{"compound": "tetragonal Cs1 K1 Na2 P4 Zn4", "space_group": "I4mm", "method": "N12", "unit cell volume [Å³]": 539.2, "number of formula units Z": 2, "volume per atom [Å³]": 22.47}
{"compound": "orthorhombic Ge1 Si1", "space_group": "Imm2", "method": "PBEsol", "unit-cell volume [Å³]": 257.3, "number of formula units Z": 6}
{"compound": "Na2ZnGe2S6", "space_group": "Cc", "method": "r2SCAN", "volume of the unit cell (Z = 4) [Å³]": 1026}
{"compound": "palladium", "method": "PBEsol", "unit cell volume (4 atoms) [Å³]": 58.24}
{"compound": "orthorhombic Pd2 Rh1 Sc6", "space_group": "Immm", "method": "r2SCAN", "volume of the unit cell (Z = 4) [Å³]": 724.0, "volume per atom [Å³]": 20.11}
{"compound": "MgZr4Cu", "space_group": "P4/mmm", "method": "PBEsol", "cell volume V [Å³]": 123.2, "number of formula units Z": 1}
{"compound": "orthorhombic Ba1 S4 Zr2", "space_group": "Cmcm", "method": "r2SCAN", "volume of the unit cell [Å³]": 634.5, "number of atoms in the cell": 28}
{"compound": "rock-salt BaO", "space_group": "Fm-3m", "method": "rigid-ion Morse (force field)", "unit-cell volume [Å³]": 166.5, "number of formula units Z": 4}
{"compound": "NaBaNiH3", "space_group": "P63/mmc", "method": "r2SCAN", "unit cell volume [Å³]": 173.0, "number of atoms in the cell": 12, "volume per atom [Å³]": 14.42}
{"compound": "orthorhombic Ca1 Cd2 Pt1", "space_group": "Cmcm", "method": "r2SCAN", "volume of the conventional unit cell [Å³]": 355.5, "number of atoms in the cell": 16}
{"compound": "HfZr3Ir4Sb4", "space_group": "P-42m", "method": "LDA", "unit cell volume [Å³]": 251.0, "number of formula units Z": 1, "volume per atom [Å³]": 20.92}
{"compound": "Hg7SeSTe5", "space_group": "Cm", "method": "PET-OMAD-S (machine-learned potential)", "cell volume V (28 atoms) [Å³]": 902.9}
{"compound": "orthorhombic In2 Sn1 Ti1", "space_group": "Pbam", "method": "r2SCAN", "volume of the conventional unit cell [Å³]": 1080, "number of atoms in the cell": 48}
{"compound": "monoclinic Ge2 Si1 Sn3", "space_group": "Cm", "method": "PBEsol", "cell volume V [Å³]": 334.1, "number of atoms in the cell": 12}
{"compound": "SnTeS4", "space_group": "P2/m", "method": "rev-vdW-DF2", "unit cell volume [Å³]": 142.5, "number of atoms in the cell": 6}
{"compound": "orthorhombic perovskite EuRhO₃", "method": "r2SCAN", "unit-cell volume (20 atoms) [Å³]": 237.2}
{"compound": "orthorhombic O4 Ta1 Ti1", "space_group": "Cmmm", "method": "optB88-vdW", "unit cell volume [Å³]": 136.1, "number of atoms in the cell": 12, "volume per atom [Å³]": 11.34}
{"compound": "akimotoite (magnesium metasilicate)", "space_group": "R3̄", "method": "PBEsol", "unit cell volume (hexagonal axes, 30 atoms) [Å³]": 265.2, "volume per atom [Å³]": 8.840}
{"compound": "Cd2Mg3S3Se2", "space_group": "R3m", "method": "PBEsol", "volume of the unit cell (hexagonal axes, 30 atoms) [Å³]": 745.9, "volume per atom [Å³]": 24.86}
{"compound": "tetragonal Ga1 Nb1 Zr1", "space_group": "I4/mmm", "method": "r2SCAN", "unit cell volume (12 atoms) [Å³]": 226.6}
{"compound": "rhombohedral Cu2 Hf1 Te4", "space_group": "R3̄m", "method": "r²SCAN+rVV10", "cell volume V (hexagonal axes, Z = 3) [Å³]": 567.0, "volume per atom [Å³]": 27.00}
{"compound": "tetragonal Nb1 Sc1 Sn1", "space_group": "P4/nmm", "method": "PET-OMAD-S (machine-learned potential)", "conventional cell volume [Å³]": 126.3, "number of formula units Z": 2}
{"compound": "WAl", "space_group": "P4/nmm", "method": "WC", "cell volume [Å³]": 61.53, "number of atoms in the cell": 4}
{"compound": "Cs3BaClF4", "space_group": "I4/mcm", "method": "r2SCAN", "unit-cell volume [Å³]": 1052, "number of formula units Z": 4}